DFT results

formula; symmetry; functional; remark; result
MnNb₂S₄; Pc; HSE06+D3; -; "cell volume 236.6 Å³; number of atoms in the cell 14"
ordered Al₁.₅Ga₀.₅P₀.₅Sb₀.₅Bi; Cm; DFT-PBEsol; -; "unit cell volume (16 atoms) 445.4 Å³; volume per atom 27.84 Å³"
LiSn₃I₈; R3̄m; r2SCAN+rVV10; -; "volume of the conventional unit cell (hexagonal axes) 1356 Å³; number of atoms in the cell 36"
1T-vanadium(IV) selenide; -; r2SCAN+rVV10; -; cell volume V (Z = 1) 61.59 Å³
MnCo; Amm2; vdW-DF-C09; -; "volume of the conventional unit cell 40.32 Å³; number of atoms in the cell 4; volume per atom 10.08 Å³"
GaAlAsP; Cm; DFT-PBEsol; -; "conventional cell volume 515.6 Å³; number of formula units Z 6"
W₂Cu₅Pt₇Au₂; I4̄2m; DFT-PBEsol; -; conventional cell volume (Z = 2) 456.1 Å³
LaCoSi; P4/nmm; r2SCAN+rVV10; -; conventional cell volume (6 atoms) 118.4 Å³
Ag₃In₂Sb₂; P1̄; DFT-r2SCAN; doubtful: the cells may differ in a second way, such as a distortion that only some of them made, so their differences needn't come from the stated change; cell volume V (Z = 1) 169.2 Å³
LiCrAs₂O₇; C2; r2SCAN+U; -; "volume of the conventional unit cell 250.6 Å³; number of atoms in the cell 22"
NbCrB4; Immm; DFT-r2SCAN; -; "unit cell volume 104.6 Å³; number of formula units Z 2; volume per atom 8.720 Å³"
hexagonal close-packed nickel; -; DFT-r2SCAN; -; "cell volume V 21.09 Å³; number of atoms in the cell 2"
AlB₂N₃; Cmc2₁; DFT-PBE; -; "volume of the unit cell (24 atoms) 176.0 Å³; volume per atom 7.335 Å³"
magnesite (magnesium carbonate); R3̄c; DFT-r2SCAN; -; "cell volume V (hexagonal axes) 276.6 Å³; number of atoms in the cell 30; volume per atom 9.220 Å³"
Y₂Cu₇Al₃; P2/m; DFT-r2SCAN; -; "volume of the unit cell 184.3 Å³; number of atoms in the cell 12"
ThCr2Si2-type BaRu2As2; I4/mmm; MACE-MPA-0 (machine-learned potential); -; "unit cell volume (Z = 2) 220.4 Å³; volume per atom 22.04 Å³"
ordered Ta₁.₅Nb₁.₅Si₂; Amm2; DFT-PBE; -; "conventional cell volume 319.2 Å³; number of atoms in the cell 20; volume per atom 15.96 Å³"
Li₂Fe₃RuO₈; P4₃32; r2SCAN+U; -; "cell volume V 599.8 Å³; number of atoms in the cell 56"
UNI; P4/nmm; DFT-PBE; -; "volume of the unit cell 159.0 Å³; number of atoms in the cell 6; volume per atom 26.50 Å³"
ZrCoZn; Imma; DFT-r2SCAN; -; "unit cell volume (Z = 4) 183.5 Å³; volume per atom 15.29 Å³"
carborundum; P6̄m2; DFT-PBE; -; "unit-cell volume 128.4 Å³; number of atoms in the cell 12"
Ti12Fe3Co; C2/m; DFT-PBEsol; -; "volume of the conventional unit cell 457.5 Å³; number of atoms in the cell 32; volume per atom 14.30 Å³"
B₁₁C₅₈N₁₁; Pm; r2SCAN+rVV10; -; "cell volume V 700.8 Å³; number of atoms in the cell 80"
NbS₂Br₂; C2/m; optB86b-vdW; -; "unit cell volume (20 atoms) 484.4 Å³; volume per atom 24.22 Å³"
Sc3Pt2Zn; P4/mmm; MS1; -; unit cell volume (Z = 1) 107.6 Å³
A15 V₃Ge; -; DFT-HSE06; -; conventional cell volume (8 atoms) 105.1 Å³
Be₂ThF₈; I4̄; PBE0; -; "unit cell volume 275.0 Å³; number of formula units Z 2; volume per atom 12.50 Å³"
CsRbMg2Sb2; P4mm; PET-OMAD-S (machine-learned potential); -; "volume of the unit cell 205.4 Å³; number of atoms in the cell 6"
In2AlP3; Imm2; DFT-PBEsol; -; unit cell volume (12 atoms) 282.8 Å³
TaMoS2Se2; P-6m2; PBE+D3(BJ); -; "conventional cell volume 115.6 Å³; number of atoms in the cell 6"
Pt₇Al; Fm3̄m; DFT (LDA); -; volume of the conventional unit cell (Z = 4) 468.6 Å³
rock-salt lanthanum monoantimonide; Fm3̄m; DFT-PBEsol; -; "unit-cell volume 268.7 Å³; number of formula units Z 4"